{"formula": "ordered Sc0.5In0.5N", "sg": "No. 156", "xc": "PBE", "volume of the conventional unit cell (4 atoms) [Å³]": 61.41, "volume per atom [Å³]": 15.35}
{"formula": "ScCu2InO4", "sg": "No. 12", "xc": "PBEsol", "volume of the conventional unit cell [Å³]": 210.1, "number of formula units Z": 2, "volume per atom [Å³]": 13.13}
{"formula": "calcium scandate", "sg": "No. 227", "xc": "BLYP", "volume of the conventional unit cell (56 atoms) [Å³]": 784.2}
{"formula": "MgZn5S2Te4", "sg": "Cm", "xc": "PET-OMat-S+D3(BJ) (machine-learned potential)", "volume of the conventional unit cell (24 atoms) [Å³]": 613.8}
{"formula": "CsMo2SbO8", "sg": "No. 27", "xc": "r2SCAN", "volume of the conventional unit cell [Å³]": 415.2, "number of atoms in the cell": 24}
{"formula": "NbPt2Ni", "sg": "No. 12", "xc": "PBEsol", "volume of the conventional unit cell (8 atoms) [Å³]": 114.9}
{"formula": "ScGa(BO3)2", "sg": "No. 148", "xc": "HSE06", "volume of the conventional unit cell (hexagonal axes, Z = 3) [Å³]": 278.4, "volume per atom [Å³]": 9.280}
{"formula": "NbNi4Au", "sg": "No. 216", "xc": "r2SCAN", "volume of the conventional unit cell (Z = 4) [Å³]": 298.3}
{"formula": "ZrTa", "sg": "No. 65", "xc": "r2SCAN", "volume of the conventional unit cell (4 atoms) [Å³]": 80.32}
{"formula": "ordered Ga0.5Al0.5N", "sg": "No. 8", "xc": "PBE", "volume of the conventional unit cell [Å³]": 179.5, "number of atoms in the cell": 16}
{"formula": "Sr2ScFe3O9", "sg": "No. 164", "xc": "r2SCAN", "volume of the conventional unit cell [Å³]": 164.3, "number of formula units Z": 1}
{"formula": "BaSr4Ca8", "sg": "No. 12", "xc": "r2SCAN", "volume of the conventional unit cell (Z = 2) [Å³]": 1267}